First-principles data

Formula, Symmetry, Functional, Result
tetragonal FeAuAl2, P4/mmm, r²SCAN, principal EFG component V_zz at the Fe site 2.64 ×10²¹ V/m²; η_Q(Fe) 0.00; principal EFG component V_zz at the Al site 0.58 ×10²¹ V/m²; η_Q(Al) 0.00; magnitude of the Al quadrupole coupling constant 2.04 MHz; highest nuclear quadrupole resonance frequency of aluminum 0.612 MHz
tetragonal Ba3Rh4Si16, I4/mmm, r²SCAN, perceptual lightness L* 76; a* value 3; yellowness (b*) 1; CIELAB chroma C* 3